BaAu2(SO4)4 [#12], n-type carriers by r²SCAN+SOC (remark: The electrons are so heavy that they may hop rather than move in bands, which the calculation assumes) => S (900 K, doping 1e+18 cm⁻³) -813 uV/K, S (900 K, doping 1e+19 cm⁻³) -615 uV/K, S (900 K, doping 1e+20 cm⁻³) -416 uV/K, S (900 K, doping 1e+21 cm⁻³) -216 uV/K
Cs3B6H12S4Br [P63mc], electrons by r²SCAN+SOC => S (900 K, doping 1e+18 cm⁻³) -787 uV/K, S (900 K, doping 1e+19 cm⁻³) -589 uV/K, S (900 K, doping 1e+20 cm⁻³) -390 uV/K, S (900 K, doping 1e+21 cm⁻³) -192 uV/K
rubidium cadmium bromide (RbCdBr3) [#62], hole carriers by HSE06+SOC => S (900 K, doping 1e+18 cm⁻³) 807 uV/K, S (900 K, doping 1e+19 cm⁻³) 609 uV/K, S (900 K, doping 1e+20 cm⁻³) 410 uV/K, S (900 K, doping 1e+21 cm⁻³) 215 uV/K
InAl7N8 [Cm], electrons by HSE06+SOC => S (900 K, doping 1e+18 cm⁻³) -481 uV/K, S (900 K, doping 1e+19 cm⁻³) -286 uV/K, S (900 K, doping 1e+20 cm⁻³) -116 uV/K